Simulation summary

We ran r2SCAN meta-GGA on Zn25Be2S26 [Imm2] and found that its shear modulus is 34 GPa and its modulus of elasticity is 89 GPa.

We ran r2SCAN meta-GGA on Hf3Zr2Sn [Cmmm] and found that its mean Bader atomic volume of hafnium is 21.7 Å^3, its mean Bader atomic volume of zirconium is 19.5 Å^3 and its mean Bader atomic volume of tin is 29.6 Å^3.

We ran r2SCAN meta-GGA on YSi2 [P6/mmm] and found that its spectral width of the hyperbolic regime is 0.00 eV and its interband ε2 averaged over 800–2500 nm is 33.

When Sc2InC [R-3m] is calculated with DFT (PBEsol), the room-temperature resistivity is 26.2 micro-ohm cm.

When AuAl [P2_1/m] is calculated with r2SCAN meta-GGA, the heat of formation is -0.41 eV per atom. As measured, AuAl (phase not stated) has a formation enthalpy of -0.401 eV/atom (298 K).

We ran HSE06 with spin–orbit coupling on conduction electrons in Hf2Se3S [P-3m1] and found that its Seebeck coefficient at 900 K and a carrier concentration of 1e+18 cm⁻³ is -646 uV/K, its Seebeck coefficient at 900 K and a carrier concentration of 1e+19 cm⁻³ is -511 uV/K, its Seebeck coefficient at 900 K and a carrier concentration of 1e+20 cm⁻³ is -319 uV/K and its Seebeck coefficient at 900 K and a carrier concentration of 1e+21 cm⁻³ is -155 uV/K.

We ran r2SCAN meta-GGA on VFe14Ga [Cmmm] (remark: metallic, and in good metals electrons carry most of the heat) and found that its K/μ is 2.13, its speed of sound (longitudinal) is 5.86 km s⁻¹, its transverse wave speed cT is 3.15 km s⁻¹, its average elastic wave velocity vm is 3.51 km s⁻¹, its characteristic Debye temperature Θ is 458 K and its minimum phonon thermal conductivity is 1.3 W m⁻¹ K⁻¹.

We ran optB88-vdW on Rb4HClBr2 [P2/m] and found that its heat of formation is -1.77 eV per atom.

When CuMnTeO5F [Pna2_1] is calculated with HSE06 hybrid DFT, the net magnetic moment μ is 0.00 μB/atom.

We ran r2SCAN with spin–orbit coupling on Cr3Co5 [Cmmm] and found that its spin magnetization μ₀M is 0.59 T.

When K2AmCl6 [P2_1/c] is calculated with r2SCAN+rVV10 shifted to the HSE06 gap, the n(0) is 1.81, the electronic contribution to the dielectric constant is 3.29, the refractive index at 589 nm is 1.95, the optical anisotropy Δn in the long-wavelength limit is 0.048, the birefringence (λ = 589 nm) is 0.401 and the photon energy hν at the 1 per micron onset of direct absorption is 1.92 eV.

We ran r2SCAN meta-GGA on HfZrCoNi [Amm2] ((001) biaxial strain, ε = -2%) and found that its volume is 15.7 Å^3/atom.

When LaGa2 [I4_1/amd] is calculated with r2SCAN meta-GGA, the modulus of the gallium nuclear quadrupole coupling e²Qq/h is 3.57 MHz and the highest NQR transition frequency for Ga is 2.00 MHz.

When ScHfRuCu [P4mm] is calculated with r2SCAN meta-GGA, the mean Bader atomic volume of scandium is 10.9 Å^3, the mean Bader atomic volume of hafnium is 13.8 Å^3, the mean Bader atomic volume of ruthenium is 23.0 Å^3 and the mean Bader atomic volume of copper is 19.8 Å^3.

We ran r2SCAN meta-GGA on RhRuF6 [R-3] and found that its me* is 30.00 mₑ.

We ran HSE06 hybrid DFT on a vacancy of O next to a vacancy of Y in cubic Y2O3 [Ia-3] and found that its complex binding energy ((Va_{O}-Va_{Y}) (q = -1) formed from Va_{O} (q = +2) + Va_{Y} (q = -3), isolated defects minus complex) is 2.82 eV, its complex binding energy ((Va_{O}-Va_{Y}) (q = -2) formed from Va_{O} (q = +1) + Va_{Y} (q = -3), isolated defects minus complex) is 1.52 eV and its complex binding energy ((Va_{O}-Va_{Y}) (q = -3) formed from Va_{O} (q = 0) + Va_{Y} (q = -3), isolated defects minus complex) is 0.29 eV.

We ran r2SCAN with HSE06 band edges on a H interstitial defect in Zn5SeS4 [I-4m2] (defect formation energy minimized over growth conditions) and found that its defect formation enthalpy with the Fermi energy at midgap is 2.11 eV.

We ran r2SCAN meta-GGA on Ti3Pd2Al3 [Pmmm] and found that its net magnetic moment μ is 0.00 μB/atom.

When BaSr3Au4Pb4 [C2/m] is calculated with SevenNet-l3i5 (machine-learned potential) (remark: without LO-TO splitting), the ω_max(Γ) is 106 cm-1.

When amorphous WAlZrB (atomic ratio W:Al:Zr:B = 68:14:6:12) is calculated with r2SCAN meta-GGA (remark: a learned potential made the glass; this method failed its lab check), the total thermal conductivity at 600 K is 9.14 W m⁻¹ K⁻¹.

When Ti4CrIr3 [P4/mmm] is calculated with r2SCAN meta-GGA, the first-neighbor distance r(Ti–Cr) is 2.61 angstrom and the first-neighbor distance r(Ti–Ir) is 2.65 angstrom.

When ZrSeS [P2_1/m] is calculated with r2SCAN+rVV10, the Zr RMS displacement per axis at 298 K is 0.098 angstrom, the Se RMS displacement per axis at 298 K is 0.091 angstrom and the S RMS displacement per axis at 298 K is 0.091 angstrom.

We ran r2SCAN meta-GGA on Sc5ZrCo6 [Cmmm] and found that its DOS at EF is 0.36 per eV per atom.

When BaAu2GeS4 [C222_1] is calculated with r2SCAN meta-GGA, the shear modulus is 14 GPa and the modulus of elasticity is 36 GPa.